According to DFT-PBE, hexagonal Y₁₀NiHg₃ (P6₃/mmc) has a unit cell volume (Z = 2) of 777.3 Å³.

According to DFT-PBE, triclinic BaGa₂SiS₆ (P1) has a cell volume (10 atoms) of 239.3 Å³.

At the DFT-PBEsol level, tetragonal GeHfO₂S (P4/mmm) shows a unit cell volume (5 atoms) of 82.72 Å³.

According to HSE06+D3, orthorhombic Rb₂BaO₂ (P2₁2₁2₁) has a volume of the unit cell of 463.6 Å³, a number of atoms in the cell of 20 and a volume per atom of 23.18 Å³.

At the DFT-r2SCAN level, Y4Sn3 (I-43d) shows a cell volume (Z = 4) of 804.7 Å³ and a volume per atom of 28.74 Å³.

At the DFT-r2SCAN level, orthorhombic CaYAg₂Ga₄ (Amm2) shows a volume of the unit cell (16 atoms) of 313.2 Å³.

According to DFT-HSE06, elpasolite K₂NaInF₆ has a unit cell volume (Z = 4) of 640.8 Å³.

According to rev-vdW-DF2, monoclinic SnGe₃Se₄ (P2₁/m) has a conventional cell volume of 393.7 Å³ and a number of formula units Z of 2.

According to r2SCAN+U, 8H-BaMnO3 (P63/mmc) has a unit cell volume of 526.0 Å³, a number of atoms in the cell of 40 and a volume per atom of 13.15 Å³.

At the DFT-r2SCAN level, monoclinic Mg₃VO₄ (P2/c) shows a unit cell volume of 151.2 Å³ and a number of atoms in the cell of 16.

At the RPBE level, Fe3Ge (Pm-3m) shows a cell volume of 50.15 Å³, a number of atoms in the cell of 4 and a volume per atom of 12.54 Å³.

At the MACE-MPA-0 (machine-learned potential) level, trigonal Al₂NP (P3m1) shows a volume of the conventional unit cell of 60.80 Å³ and a number of formula units Z of 1.

At the MACE-MPA-0 (machine-learned potential) level, tetragonal CuPtNiGa (P4/nmm) shows a unit cell volume (Z = 2) of 105.1 Å³ and a volume per atom of 13.14 Å³.

At the DFT-PBEsol level, Y2PdAs2 (P63mc) shows a unit cell volume (Z = 2) of 211.6 Å³.

At the DFT-PBEsol level, cubic YAg₄Ga (F-43m) shows a conventional cell volume of 452.8 Å³, a number of formula units Z of 4 and a volume per atom of 18.87 Å³.

At the DFT-r2SCAN level, cubic SrHg (Pm-3m) shows a unit-cell volume (2 atoms) of 63.00 Å³ and a volume per atom of 31.50 Å³.

According to DFT-r2SCAN, monoclinic rhenium oxytrichloride (C2/m) has a cell volume V (20 atoms) of 462.0 Å³.

According to r2SCAN+rVV10, tetragonal NaInSe₂ (I-42d) has a unit-cell volume of 470.6 Å³ and a number of atoms in the cell of 16.

According to DFT-PBE, monoclinic Al₄As₂PSb (Pm) has a unit-cell volume of 194.7 Å³ and a number of formula units Z of 1.

According to DFT (LDA), A15 Cr₃Ga has a unit cell volume of 90.56 Å³, a number of formula units Z of 2 and a volume per atom of 11.32 Å³.

According to SevenNet-l3i5 (machine-learned potential), monoclinic IrRhP₄ (Pc) has a unit cell volume of 184.9 Å³, a number of formula units Z of 2 and a volume per atom of 15.40 Å³.

At the DFT-PBE level, ZrO2 (P42/nmc) shows a cell volume V (6 atoms) of 68.66 Å³.

At the DFT (LDA) level, BiInTeS2 (Pm) shows a cell volume (Z = 2) of 257.8 Å³.

At the DFT (LDA) level, VW2CN2 (Amm2) shows a unit cell volume of 114.2 Å³ and a number of formula units Z of 2.

According to DFT-r2SCAN, orthorhombic CoZnAl₂ (Cmcm) has a unit cell volume (Z = 4) of 216.7 Å³.

At the r2SCAN+rVV10 level, TiWS4 (P63/mmc) shows a unit-cell volume (12 atoms) of 221.4 Å³.

According to r2SCAN+rVV10, rhombohedral KPd₂O₃ (R-3m) has a unit-cell volume (hexagonal axes) of 588.2 Å³, a number of formula units Z of 6 and a volume per atom of 16.34 Å³.

At the DFT-r2SCAN level, orthorhombic Cs₂Au₂Cd (Immm) shows a conventional cell volume of 339.9 Å³ and a number of formula units Z of 2.

At the DFT-PBEsol level, orthorhombic Pt₂Al (Pnma) shows a cell volume of 173.2 Å³ and a number of atoms in the cell of 12.

According to r2SCAN+U+rVV10, trigonal FrW₃Cl₉ (P-3) has a cell volume V (26 atoms) of 662.0 Å³.

According to rev-vdW-DF2, Rb4Ge(P2Se6)2 (Pca21) has a volume of the conventional unit cell (84 atoms) of 2496 Å³ and a volume per atom of 29.72 Å³.

At the DFT-r2SCAN level, trigonal In₅AlP₄As₂ (P3m1) shows a unit-cell volume (12 atoms) of 308.5 Å³.